With r²SCAN, we obtain for Ga3NiCaGe (I4mm) a nearest neighbours (Ni–Ge) of 2.29 Å, a nearest neighbours (Ni–Ga) of 2.34 Å and a nearest neighbours (Ca–Ge) of 2.96 Å.

With r2SCAN+rVV10, we obtain for C10H10CaO8S2 (P-1) an electron mass (at 9° from b) of 1.0 m_e and an electron mass (at 11° from the normal to the bc plane) of 3.9 m_e.

With r²SCAN, we obtain for Rh5CaP2 (Immm) an energy of formation of -0.79 eV per atom.

With r2SCAN+rVV10, we obtain for Fm-3m CaO(100) on P63/mmc InSe(0001) a work of separation of 0.352 J/m², a shortest distance across of 3.18 Å and an interface dipole of -0.290 eV.

Calculations on V2CaK2O7 (P-1) with r²SCAN yield a hole mass (at 4° from a) of 3.5 m_e and a hole mass (at 21° from b) of 25 m_e.

Calculations on Ni3CaAs2 (C2/m) with r²SCAN yield a states at the Fermi level per eV per atom of its element (Ca 3d) of 0.29, a states at the Fermi level per eV per atom of its element (Ni 3d) of 0.81, a states at the Fermi level per eV per atom of its element (As 4s) of 0.029 and a states at the Fermi level per eV per atom of its element (As 4p) of 0.41.

Calculations on InCuAt4 (I-4) with r2SCAN shifted to the HSE06 gap+SOC yield a refractive index at long wavelengths of 2.65, an electronic permittivity of 7.05, a refractive index at 589 nm of 3.05, a birefringence at long wavelengths of 0.056, a birefringence at 589 nm of 0.148 and an onset of direct absorption at 1 per μm of 1.04 eV.

With r2SCAN+U, we obtain for nickel aluminate (NiAl2O4) (Cm) an energy of formation of -2.77 eV per atom. Measurements on NiAl2O4 (cubic, Fd-3m) find a formation enthalpy of -1939 kJ/mol (298 K).

With HSE12s, we obtain for a slab model of the (0001) surface of CoRh2 (~13 Å thick ({111} of the parent cubic lattice)) a net moment of 1.72 μB per atom.

With r²SCAN, we obtain for the (112) face of Pt5HfSi (P4/mmm) a surface energy of 1.84 J/m².

Calculations on a Sn substitutional on Ni in NiInO3 (R3c) (on 1 of 8 sublattice sites) with HSE06 (remark: doubtful) yield a net spin moment of the cell of 8 μB.

Calculations on GaPd8Nb2 (Immm) with r²SCAN yield a volume of 15.6 Å³ per atom.

With r²SCAN, we obtain for SnIn4Sr (P6/mmm) a states at the Fermi level per eV per atom of its element (Sr 4d) of 0.35, a states at the Fermi level per eV per atom of its element (In 5s) of 0.069, a states at the Fermi level per eV per atom of its element (In 5p) of 0.28, a states at the Fermi level per eV per atom of its element (Sn 5s) of 0.081 and a states at the Fermi level per eV per atom of its element (Sn 5p) of 0.38.

Calculations on PdMgF4 (Cmmm) with r²SCAN yield an energy above hull of 34 meV/atom, a cohesive energy of 4.14 eV/atom and a density of 4.57 g/cm³.

With r²SCAN, we obtain for Zr5CrSb2 (I4/mcm) a net moment of 0.00 μB per atom.

Calculations on SnCdMgF6 (P312) with r²SCAN yield a field gradient Vzz (Mg) of 0.26 ×10²¹ V/m², a field gradient's asymmetry (Mg) of 0.00, a quadrupole coupling size (Mg) of 1.25 MHz, a highest NQR line (Mg) of 0.375 MHz, a field gradient Vzz (Cd) of 5.91 ×10²¹ V/m² and a field gradient's asymmetry (Cd) of 0.00.